DFT results

When the point defect Znᵢ in amorphous silicon-oxygen (33.3 at.% Si and 66.7 at.% O) (site average) is calculated with hybrid DFT (HSE06) (remark: this method missed its lab check; a learned potential made the glass; HSE06 spreads holes too much in silica), the vertical CTL (+2 → +1) vs. VBM is 5.00 eV, the vertical CTL (+2 → +1) depth from the CBM is 2.49 eV, the vertical CTL (+1 → +2) vs. VBM is 0.67 eV, the vertical CTL (+1 → +2) depth from the CBM is 6.83 eV, the vertical CTL (+1 → 0) vs. VBM is 5.23 eV and the vertical CTL (+1 → 0) depth from the CBM is 2.26 eV.
We ran r²SCAN shifted to the HSE06 gap with spin–orbit coupling on CdTl₂GeTe₄ in I4̄2m and found that its index of refraction at 589 nm for light polarized perpendicular to the c-axis is 3.67 and its refractive index along the c axis at 589 nm is 4.30.
We ran hybrid DFT (HSE06) on Cu2Zn5BeAl2Se4S6 in C222 and found that its calculated min. direct gap is 2.88 eV, its crystallographic density Dx is 4.25 g/cm³ and its signed distance to the hull of all other phases (positive above) is 28 meV per atom.
We ran DFT-PBEsol on ZnSnEu₃Te₅ in R3m ((0001) plane strained biaxially by -1.5%) and found that its highest spin magnetic moment among all atomic sites is 6.844 μB, its total energy per atom referenced to zero strain is 2.556 meV per atom and its direction-averaged in-plane stress σip (positive for tension) is -0.895 GPa.
When Ga₂LuN₃ in Imm2 is calculated with DFT (r2SCAN), the lowest optical-branch frequency at the BZ center (negative for an imaginary mode) is 114.1 cm^-1.
When Ba8AgGa2 in C2/m is calculated with DFT (r2SCAN), the saturation magnetisation μ_0M_s is 0.006 T.
When AuAg₂La₅ in I4/mcm is calculated with DFT (r2SCAN), the Ag-site Vzz is 11.2 ×10²¹ V/m² and the asymmetry parameter of the electric field gradient at Ag is 0.58.
When ReCoRa₂O₆ in Fm3̄m is calculated with r²SCAN+U, the O-site Vzz is 4.93 ×10²¹ V/m², the asymmetry parameter of the electric field gradient at O is 0.34, the magnitude of the O quadrupole coupling constant is 3.05 MHz and the max. NQR freq. (O) is 0.895 MHz.
When C32H26N2O4 in P-1 is calculated with r²SCAN+rVV10, the formation energy relative to the convex hull is 130 meV per atom, the cohesive energy Ec is 5.31 eV/atom and the crystallographic density Dx is 1.53 g/cm³.
We ran r²SCAN+rVV10 on C₈H₄N₄O₂Pb in C222₁ and found that its me* is 14.00 m_e.
When orthorhombic yttrium molybdate in Pbcn is calculated with DFT (r2SCAN), the calculated energy band gap is 4.4 eV. Experiment gives Y2Mo3O12 (phase not stated) an optical gap of 4.1 eV (undoped, sol-gel sample, absorbs water, optical absorption).
We ran r²SCAN+U on Mn₃Fe₂SbP₆O₂₄ in P1 and found that its largest magnetic moment from the spin density integrated over an atomic sphere is 3.46 μB.
We ran r²SCAN+rVV10 on HfGaRbBr₆ in P3̄1c and found that its Rb-site Vzz is 0.35 ×10²¹ V/m², its asymmetry parameter of the electric field gradient at Rb is 0.00, its magnitude of the Rb quadrupole coupling constant is 1.14 MHz, its max. NQR freq. (Rb) is 0.570 MHz, its Ga-site Vzz is 0.79 ×10²¹ V/m² and its asymmetry parameter of the electric field gradient at Ga is 0.00.
We ran DFT (r2SCAN) on InPt₆W in P4/mmm (remark: metallic, and in good metals electrons carry most of the heat) and found that its ratio of bulk modulus to shear modulus is 2.84, its compressional wave velocity is 4.32 km/s, its shear-wave speed cs is 2.11 km/s, its mean sound velocity vm is 2.37 km/s, its Debye temperature is 282 K and its κph,min is 0.76 W m-1 K-1.
When C₂₈H₁₂F₄I₂N₂ in P1̄ is calculated with r²SCAN+rVV10, the m*h,a is 1.4 m_e.
We ran r²SCAN+rVV10 on HfZnSr₂Se₅ in Cmc2₁ and found that its formation energy relative to the convex hull is 24 meV per atom, its cohesive energy Ec is 4.60 eV/atom, its crystallographic density Dx is 5.92 g/cm³ and its SOC-corrected formation energy is -1.735 eV/atom.
When Ga₅PtPdBa in Imm2 is calculated with DFT (r2SCAN), the reflectivity at 450 nm is 57 %, the reflectivity at 550 nm is 65 %, the reflectivity at 633 nm is 66 % and the reflectivity at 650 nm is 67 %.
We ran hybrid DFT (HSE06) on Rb2Zn3S4 in Ibam and found that its net magnetic moment μ is 0.0 μB/atom.
We ran hybrid DFT (HSE06) on the point defect Zn_Y in ZnY₂O₄ in C2/m (site multiplicity 4, Wyckoff letter i, coordinates 0.11, 0, 0.45) and found that its ε(1+/1-) − Ev is 1.09 eV and its Ec − ε(1+/1-) is 3.54 eV.
We ran DFT (r2SCAN) on TaBaF₇ in Pa3̄ (calculated at 300 K) and found that its 50% thermal conductivity accumulation frequency is 32 cm^-1 and its 90% thermal conductivity accumulation frequency is 117 cm^-1.
We ran DFT (r2SCAN) on Mg₆CaBa in Amm2 and found that its density of states at the Fermi energy is 0.61 per eV per atom.
We ran DFT (r2SCAN) on In₃ZrSc₅ in P6₃/mcm and found that its magnitude of the In quadrupole coupling constant is 69.3 MHz and its max. NQR freq. (In) is 11.3 MHz.
When the (Bi_Ge + Bi_Ge) complex in diamond-cubic germanium is calculated with hybrid DFT (HSE06), the ε(2+/0) − Ev is 0.46 eV and the Ec − ε(2+/0) is 0.29 eV.
We ran r²SCAN with spin–orbit coupling on Ni₇Sc in P6̄m2 and found that its scandium orbital moment m_orb for S ∥ c is -0.003 μB and its orbital magnetic moment of scandium with spins along the a axis is -0.003 μB.